Calculated properties

At the r²SCAN+rVV10 level, Nb2O5 (P21/m, monoclinic) shows an exfoliation energy per unit area of 39.9 meV Å⁻², an E_exfoliation of 72 meV per atom, an IE (monolayer) of 9.68 eV and an electron affinity (EA) of a single layer of 6.35 eV. According to DFT (r2SCAN), the Zn-Li pair (Zn(Ga)–Li(Ga)) in monoclinic Ga2O3 (remark: the host may rearrange around Li_Ga–Zn_Ga(+1)) has an E_bind (positive means attraction) for Li(Ga)^1+ + Zn(Ga)^0 -> (Li(Ga)-Zn(Ga))^1+ of 0.55 eV. According to DFT (r2SCAN), Sn8InBa3 (P3m1, trigonal) has an elastic stiffness C11 of 44.8 GPa, an elastic stiffness C12 of 7.9 GPa, an elastic stiffness C13 of 15.5 GPa, an elastic stiffness C33 of 42.3 GPa, an elastic stiffness C44 of 17.7 GPa and an elastic stiffness C14 of -1.6 GPa. According to hybrid DFT (HSE06), the Al2MnSe3S(001) surface (P1, triclinic) (terminated by a half layer of Al over 2 Se, from the bulk band edges) has a surface electron affinity of 4.35 eV. According to HSE12s, Bi2LuLa (P4/mmm, tetragonal) has a theoretical band gap of 0.00 eV. At the DFT (r2SCAN) level, aluminate sodalite Al6Cd4O12Te shows a valence band edge slope dE_v/dT at 300 K with fixed lattice parameters of 0.73 meV/K, a ZPR_v at fixed lattice constants of 346 meV and a VB edge energy shift ΔEv at 300 K excluding lattice expansion of 488 meV. At the DFT (r2SCAN) level, CaSrNI (P-3m1, trigonal) shows a CBM effective mass of 0.70 m₀. According to phonons alone in r²SCAN, at 300 K, V3N2 (R-3c) has a r2SCAN electron mean free path at 300 K of 2.3 nm. According to r²SCAN+rVV10, PdNaCl4 (P21/c, monoclinic) has a formation energy per atom of -1.13 eV per atom. At the hybrid DFT (HSE06) level, the P-Cl pair (P(Si)–Cl(C)) in 4H-SiC (P63mc, hexagonal) shows a trap level Et − Ev (3+/2+) of 0.78 eV, a trap depth Ec − Et (3+/2+) of 2.36 eV, a trap level Et − Ev (2+/1+) of 2.29 eV, a trap depth Ec − Et (2+/1+) of 0.85 eV, a trap level Et − Ev (1+/0) of 2.55 eV and a trap depth Ec − Et (1+/0) of 0.59 eV. According to DFT (r2SCAN), Ga3Ni4Sr2 (Cmce, orthorhombic) has a bare conduction-electron plasma energy Ep of 3.23 eV, a minimum principal-axis bare plasma energy ħω_p,min of 3.08 eV, a lowest plasmon energy of 13.11 eV, a quasi-static Q_LSPR (−ε1/ε2) at 633 nm of 0.34, a solar absorptance at zero transmittance of 39 % and a T_lum (film thickness 10 nm) of 30 %. At the DFT-PBEsol level, Co3CrLa2P4 (P-4m2, tetragonal) shows a theoretical band gap of 0.00 eV.